Task: estimate the r2SCAN with HSE06 band edges result for N_S in Ca3S2Se (P-3m1).
Answer: transition level above valence band (0/-1) 1.03 eV and transition level below conduction band (0/-1) 2.08 eV

Q: What does r2SCAN with HSE06 band edges give for Al vacancy in Al2SiO5 (Pnnm) (site 4e at 0 0 0.24)?
A: The transition level above valence band (-2/-3) is 4.29 eV and the transition level below conduction band (-2/-3) is 2.54 eV.

Task: estimate the hybrid DFT (HSE06) result for N_O in LaO9V3 (P2_1/m) (site 4f at 0.39 0.59 0.56) (remark: further charges may be stable).
Answer: transition level above valence band (+3/+2) 1.64 eV, transition level below conduction band (+3/+2) 2.56 eV, transition level above valence band (+2/+1) 1.72 eV, transition level below conduction band (+2/+1) 2.48 eV, transition level above valence band (+1/-1) 2.12 eV and transition level below conduction band (+1/-1) 2.08 eV

Q: What does hybrid DFT (HSE06) give for Pt on Hf's site in amorphous HfO2 (mean over sites) (remark: this method failed its lab check; a learned potential made the glass)?
A: The transition level above valence band (+1/0) is 1.00 eV, the transition level below conduction band (+1/0) is 4.61 eV, the transition level above valence band (0/-1) is 2.74 eV, the transition level below conduction band (0/-1) is 2.88 eV, the transition level above valence band (-1/-2) is 2.17 eV and the transition level below conduction band (-1/-2) is 3.45 eV.

Task: estimate the hybrid DFT (HSE06) result for H_i in As3Ga5S3 (Pmm2) (remark: further charges may be stable).
Answer: transition level above valence band (+1/-1) 1.62 eV and transition level below conduction band (+1/-1) 0.09 eV

Q: What does hybrid DFT (HSE06) give for F vacancy in Te2O3F2 (P-1) (site 2i at 0.39 0.8 0.52) (remark: further charges may be stable)?
A: The transition level above valence band (+1/-1) is 2.99 eV and the transition level below conduction band (+1/-1) is 1.67 eV.

Task: estimate the hybrid DFT (HSE06) result for Hf_Ca in Ca6HfO8 (Fm-3m).
Answer: transition level above valence band (+2/+1) 5.17 eV, transition level below conduction band (+2/+1) 0.67 eV, transition level above valence band (+1/0) 5.64 eV and transition level above valence band (0/-1) 5.68 eV

Q: What does DD-RSH-CAM give for Sn_As in As4Mg (P4_12_12) (site 8b at 0.07 0.68 0.8) (remark: further charges may be stable)?
A: The transition level above valence band (0/-1) is 0.38 eV and the transition level below conduction band (0/-1) is 1.08 eV.

Task: estimate the r2SCAN with HSE06 band edges result for Se on Br's site in Pb2(BO3)Br (P321).
Answer: transition level above valence band (+3/+1) 0.36 eV, transition level below conduction band (+3/+1) 3.93 eV, transition level above valence band (+1/0) 0.89 eV, transition level below conduction band (+1/0) 3.40 eV, transition level above valence band (0/-1) 1.34 eV and transition level below conduction band (0/-1) 2.95 eV

Q: What does hybrid DFT (HSE06) give for Al_Ta in glassy tantalum-oxygen (28.6 at.% Ta and 71.4 at.% O) (mean over sites) (remark: this method failed its lab check; a learned potential made the glass)?
A: The transition level above valence band (0/-1) is 2.16 eV, the transition level below conduction band (0/-1) is 2.72 eV, the transition level above valence band (-1/-2) is 1.24 eV, the transition level below conduction band (-1/-2) is 3.64 eV, the transition level above valence band (0/-2) is 1.70 eV and the transition level below conduction band (0/-2) is 3.18 eV.

Task: estimate the hybrid DFT (HSE06) result for v_Sr in gamma-GeSe4Sr2 (site 4b at 0.25 0.19 0.45).
Answer: transition level above valence band (0/-2) 0.85 eV and transition level below conduction band (0/-2) 1.85 eV

Task: estimate the r2SCAN with HSE06 band edges result for Hf_Tb in tetragonal terbium phosphate (remark: 4f levels left out).
Answer: transition level above valence band (+1/0) 5.91 eV, transition level below conduction band (+1/0) 1.97 eV, transition level above valence band (0/-1) 7.40 eV and transition level below conduction band (0/-1) 0.48 eV

Q: What does r2SCAN+rVV10 with HSE06 band edges give for v_In in AgInSeTe (Cc)?
A: The transition level above valence band (+1/0) is 0.25 eV and the transition level below conduction band (+1/0) is 0.67 eV.

Q: What does hybrid DFT (HSE06) give for Te on Cd's site in HgCdTe2 (Pmn21)?
A: The transition level above valence band (+2/+1) is 0.10 eV, the transition level below conduction band (+2/+1) is 0.61 eV, the transition level above valence band (+1/0) is 0.20 eV and the transition level below conduction band (+1/0) is 0.52 eV.

Q: What does r2SCAN with HSE06 band edges give for v_Zn in zinc orthostannate (Zn2SnO4) (Cmmm) (remark: further charges may be stable)?
A: The transition level above valence band (+2/-1) is 0.41 eV, the transition level below conduction band (+2/-1) is 2.08 eV, the transition level above valence band (-1/-2) is 1.38 eV and the transition level below conduction band (-1/-2) is 1.10 eV.

Task: estimate the r2SCAN with HSE06 band edges result for a vanadium substitutional on Sb in AgGeO5Sb (C2/c).
Answer: transition level above valence band (0/-1) 1.77 eV

Task: estimate the hybrid DFT (HSE06) result for v_Sb in hexagonal antiperovskite Ba3NSb (P6_3/mmc) (remark: further charges may be stable).
Answer: transition level above valence band (+2/+1) 0.54 eV, transition level below conduction band (+2/+1) 0.89 eV, transition level above valence band (+1/0) 1.43 eV and transition level below conduction band (+1/0) 0.00 eV

Q: What does r2SCAN+rVV10 with HSE06 band edges give for v_Y in AgBaSe3Y (Cmcm)?
A: The transition level above valence band (-2/-3) is 0.97 eV and the transition level below conduction band (-2/-3) is 1.10 eV.

Task: estimate the r2SCAN with HSE06 band edges result for v_O in Cu2O4W (P-1) (site 2i at 0.49 0.45 0.66) (remark: further charges may be stable).
Answer: transition level above valence band (+1/0) 1.14 eV and transition level below conduction band (+1/0) 1.19 eV

Q: What does hybrid DFT (HSE06) give for Si_B in BBiS4Sn (P2_1)?
A: The transition level above valence band (+1/0) is 1.25 eV, the transition level below conduction band (+1/0) is 0.80 eV, the transition level above valence band (0/-1) is 1.59 eV and the transition level below conduction band (0/-1) is 0.46 eV.

Q: What does r2SCAN with HSE06 band edges give for H_i in hafnium tungstate (HfW2O8) (P2_13)?
A: The transition level above valence band (+1/0) is 4.09 eV, the transition level below conduction band (+1/0) is 1.34 eV, the transition level above valence band (0/-1) is 4.29 eV and the transition level below conduction band (0/-1) is 1.15 eV.

Q: What does r2SCAN+rVV10 with HSE06 band edges give for Sb_i in GST124 (GeSb2Te4) (R3m) (remark: further charges may be stable)?
A: The transition level above valence band (+3/+2) is 0.25 eV, the transition level below conduction band (+3/+2) is 0.15 eV, the transition level above valence band (+2/+1) is 0.26 eV, the transition level below conduction band (+2/+1) is 0.14 eV, the transition level above valence band (+1/0) is 0.40 eV and the transition level below conduction band (+1/0) is 0.00 eV.

Task: estimate the hybrid DFT (HSE06) result for v_Cl in AgBiCl2S (Cmcm) (remark: further charges may be stable).
Answer: transition level above valence band (+1/-1) 1.77 eV and transition level below conduction band (+1/-1) 0.19 eV

Q: What does hybrid DFT (HSE06) give for the As_Si-v_O associate in α-quartz silica (remark: As_Si–v_O(+3) may not be converged; the host may rearrange around As_Si–v_O(+2); As_Si–v_O(+2) may not be converged; at or just beyond a band edge in HSE06)?
A: The transition level above valence band (+3/+2) is -0.27 eV and the transition level below conduction band (+3/+2) is 8.05 eV.